Computed values

Within r2SCAN+rVV10 shifted to the HSE06 gap, rhombohedral Tl3Sm3NpS8 in R-3m is found to have a refractive index at long wavelengths of 2.46, an electronic permittivity of 6.03, a refractive index at 589 nm of 2.63, a birefringence at long wavelengths of 0.023, a birefringence at 589 nm of 0.049 and an onset of direct absorption at 1 per μm of 2.41 eV.
Within r²SCAN, orthorhombic RbFe2S3 in Cmcm is found to have an electron mass (along c) of 14 m_e, an electron mass (along a) of 21 m_e and an electron mass (along b) of 30 m_e.